## BeB2C2 (space group Pmmn), (010) surface
r2SCAN+rVV10 results
surface ionization energy: 3.73 eV

## Ag3In(PO4)2 (112) surface (space group C2/m), top layer O, then O, O and O, from the bulk band edges
HSE results
surface ionization energy: 6.88 eV